Computed values

Formula & Symmetry & Functional & Average nearest-neighbor distance at the 6-coordinate Mg site [Å] \\
\hline
magnesium pyrovanadate & C2/m & r2SCAN & 2.112 \\